TaTiSi (I4/mmm)
functional: HSE06
E<sub>f</sub>: -0.6 eV atom⁻¹

MnAl2Ge (Cmcm)
functional: r²SCAN
manganese electric field gradient (V<sub>zz</sub>): 1.45 ×10²¹ V/m²
η<sub>Q</sub>(Mn): 0.96
magnitude of the Mn quadrupole coupling constant: 11.5 MHz
maximum manganese nuclear quadrupole resonance (NQR) frequency: 3.07 MHz
aluminum electric field gradient (V<sub>zz</sub>): 1.72 ×10²¹ V/m²
η<sub>Q</sub>(Al): 0.75

Fr₂US₄ (I4/mmm, tetragonal)
functional: r²SCAN+rVV10 shifted to the HSE06 gap
calculated blueshift of the absorption onset from the bandgap: 0.02 eV
energy at which direct absorption first reaches 10 per micrometre: 1.49 eV
limiting efficiency of a 0.5-micrometre-thick solar cell based on the direct absorption spectrum: 33.1 %

Y<sub>6</sub>GeP<sub>2</sub>Se<sub>3</sub> (C2/m)
functional: r²SCAN
C44: 80.0 GPa
C55: 47.7 GPa
C66: 43.6 GPa
C15: 18.2 GPa
C25: -8.6 GPa
C35: -5.7 GPa

KRhSnO<sub>4</sub> (Imma)
functional: r²SCAN shifted to the HSE06 gap
long-wavelength refractive index: 2.11
optical permittivity ε<sub>opt</sub>: 4.45
n(589 nm): 2.19
long-wavelength birefringence: 0.180
optical birefringence at 589 nm: 0.234
Abbe number (ν<sub>d</sub>): 17

Y4MgAu5 (P4/mmm)
functional: r²SCAN
modulus of elasticity in shear: 33.2 GPa
Young's modulus of elasticity: 88.8 GPa
Poisson ratio (ν): 0.34
crystal density: 10.3 g cm⁻³
K: 91.4 GPa
universal elastic anisotropy index: 0.06

Al<sub>5</sub>P<sub>3</sub>S<sub>3</sub> (Pmm2)
functional: r²SCAN
vibrational contribution to the free energy at 50 K: 55 meV per atom
vibrational contribution to the free energy at 100 K: 54 meV per atom
vibrational contribution to the free energy at 200 K: 43 meV per atom
vibrational contribution to the free energy at 298 K: 25 meV per atom
vibrational contribution to the free energy at 600 K: -70 meV per atom
vibrational contribution to the free energy at 1000 K: -253 meV per atom

V3Mn2Fe (P4/mmm)
functional: r²SCAN
mean combined spin moment of each Mn atom and the polarization it induces: 2.78 Bohr magnetons
mean combined spin moment of each Fe atom and the polarization it induces: 2.42 Bohr magnetons

ordered Mo<sub>3</sub>Sn<sub>0.5</sub>Si<sub>0.5</sub> (P4/mmm)
functional: PBEsol
volume: 15 Å³/atom

γ-Mg<sub>17</sub>Al<sub>12</sub>, Cu in dilute solid solution
functional: r²SCAN
remark: it replaces Al; with a chemical potential of 0.0 eV for the replaced atom
impurity solution energy relative to its pure element: -0.25 eV

ZrMnAu<sub>4</sub> (P4/mmm)
functional: r²SCAN
Drude plasma energy ħΩ_p: 4.33 eV
root mean square (RMS) electron velocity on the Fermi surface: 5.77 ×10⁵ m/s
product of resistivity and mean free path: 16.3 ×10⁻¹⁶ Ω m²
minimum plasma energy ħω_p: 4.20 eV
maximum Drude plasma frequency: 4.40 eV
ρλ product along the best axis: 15.5 ×10⁻¹⁶ Ω m²

Tl3AmS3 (P21/m)
functional: r²SCAN+rVV10
mean Bader basin volume V<sub>Bader</sub> of Tl: 34.0 Å³
mean Bader basin volume V<sub>Bader</sub> of Am: 19.9 Å³
mean Bader basin volume V<sub>Bader</sub> of S: 27.2 Å³

CrSeS (P-3m1)
functional: r²SCAN+SOC
μ<sub>orb</sub> of Se (spins ∥ a): 0.003 Bohr magnetons

YAuSn (P6<sub>3</sub>mc)
functional: r²SCAN
ε<sub>2</sub> at 3 eV excluding the intraband (Drude) term: 14
ε<sub>2</sub> at 5 eV excluding the intraband (Drude) term: 8.4

Sb2Se3 (P21/m)
functional: r²SCAN+rVV10
hole effective mass at 7° from the c* axis: 0.10 m₀
hole effective mass along the b axis: 0.12 m₀
hole mass 7° off the a-axis: 2.4 m₀

Sr<sub>8</sub>Si<sub>11</sub> (Imm2)
functional: r²SCAN
Sr 4d contribution to N(E<sub>F</sub>) in states per eV per Sr atom: 0.52
Si 3p contribution to N(E<sub>F</sub>) in states per eV per Si atom: 0.32